DFT results

Mg$_{6}$SeS$_{5}$ in C2/m, no. 12, at a temperature of 300 K by r²SCAN → frequency below which heat is carried (50%) 68 cm-1, frequency below which heat is carried (90%) 211 cm-1
HgS in C2/c, no. 15 by r2SCAN+rVV10 → formation energy -0.21 eV per atom; vs observed: HgS (phase not stated): formation enthalpy = -13.9 kcal/mol (298 K)
ScPt3Al2 in P63/mmc by r²SCAN (remark: metallic, and in good metals electrons carry most of the heat) → bulk over shear modulus 2.17, longitudinal sound speed 4.84 km/s, transverse sound speed 2.59 km/s, mean sound speed 2.89 km/s, Debye temperature 342 K, minimum lattice thermal conductivity 0.88 W/(m K)
Ca3Si8P14 in P21/c, interstitial H by DD-RSH-CAM → transition level above valence band (+1/-1) 1.12 eV, transition level below conduction band (+1/-1) 0.43 eV
La$_{5}$Y$_{11}$O$_{24}$ in P1, no. 1 by r²SCAN → elastic constant (C24) 0.6 GPa, elastic constant (C25) 0.4 GPa, elastic constant (C26) -7.5 GPa, elastic constant (C34) 0.4 GPa, elastic constant (C35) 0.1 GPa, elastic constant (C36) 10.2 GPa
CsK$_{3}$AuCl$_{3}$ in Pm-3m, no. 221, +1.5% isotropic strain within the (111) plane by r²SCAN → lowest optical phonon at the zone centre (negative if imaginary) 21.47 cm⁻¹, mean electronic relative permittivity 2.563, long-wavelength refractive index (mean over directions) 1.601, birefringence (extraordinary less ordinary index) -0.003
BaRuGe$_{3}$(112) in I4mm, no. 107 by r²SCAN → surface energy 0.84 J/m²
CsI, Cs vacancy diffusion, CsCl-type, q = -1 by RPA+ on HSE06's orbitals (remark: not checked against measurements) → migration barrier (one hop, over the shortest distance, 4.62 Å) 0.39 eV